DFT results

| Crystal | Symmetry | System | Method | Remark | Result |
|---|---|---|---|---|---|
| LaCu₃Si | Cmcm, orthorhombic | - | r²SCAN | - | volume-normalised absorption cross-section of a small spherical particle in water over 400–700 nm 23 μm²/μm³; volume-normalised absorption cross-section of a small spherical particle in water over 700–1350 nm 4.8 μm²/μm³ |
| Li2SnTeO6 | Pnn2 | - | r²SCAN | - | formation energy -1.75 eV atom⁻¹ |
| SrNi₂Ga₂ | Fddd, orthorhombic | - | HSE06 | - | density of states N(E) averaged over approximately E_F ± 0.2 eV 0.402 states/eV per atom; total-energy difference E − E_I4/mmm -28.99 meV per atom |
| Ba5Ru2O9(O2) | C2/c | - | r²SCAN | - | stiffness matrix element C11 133 GPa; stiffness matrix element C12 60.0 GPa; stiffness matrix element C13 66.9 GPa; stiffness matrix element C22 124 GPa; stiffness matrix element C23 64.0 GPa; stiffness matrix element C33 220 GPa |
| Ti5Ta2Nb4 | C2/m | - | r²SCAN | - | Ti 3d partial density of states at the Fermi level per eV per Ti atom 1.40; Ta 5d partial density of states at the Fermi level per eV per Ta atom 1.02; Nb 4d partial density of states at the Fermi level per eV per Nb atom 1.13 |
| BaCoCl4 | I41/amd | - | r2SCAN+U+rVV10 | - | magnetization M 0.00 Bohr magnetons per atom |
| Eu2Mn5Al12 | R-3m | dilute Si solute | r²SCAN | it replaces Mn | ΔH_soln (at solute saturation) 0.44 eV; volume change of the host lattice -2.7 Å³ per solute atom; μ_solute -0.1 Bohr magnetons |
| TaIr₂ | Cmcm, orthorhombic | - | HSE06 | - | density of states N(E) averaged over approximately E_F ± 0.2 eV 0.434 states/eV per atom |